{"compound": "CdSc2O4", "space_group": "Fd-3m", "method": "DFT-LDA", "cell volume V [Å³]": 696.1, "number of formula units Z": 8, "volume per atom [Å³]": 12.43}
{"compound": "Zn3Be2O5", "space_group": "P21/c", "method": "r²SCAN", "cell volume V [Å³]": 393.2, "number of formula units Z": 4}
{"compound": "SnSiGe2", "space_group": "Fmm2", "method": "GGA-PBEsol", "cell volume V [Å³]": 418.9, "number of atoms in the cell": 16}
{"compound": "PdZnAs", "space_group": "F-43m", "method": "mBEEF", "cell volume V (Z = 4) [Å³]": 203.0}